Calculated properties

Crystal & Space group & Theory & Result \\
\hline
BaZr5N7 & Cmcm & DFT-r2SCAN & E_form -1.74 eV/atom \\
CaEuTi2N4 & Pmm2 & DFT-r2SCAN & site-resolved magnetic moment (Eu) 6.55 μB \\